According to DFT-r2SCAN, Mg3Au4Sn (space group Im-3m) has a density of states at the Fermi energy of 0.29 per eV per atom.
According to DFT-r2SCAN, MgRhPdAl (space group F-43m) has a density of states at the Fermi energy of 0.39 per eV per atom.
At the DFT-r2SCAN level, EuPtIn (space group Pnma) shows a density of states at the Fermi energy of 0.86 per eV per atom.
According to DFT-r2SCAN, Au5ZnSn (space group P4/mmm) has a density of states at the Fermi energy of 0.32 per eV per atom.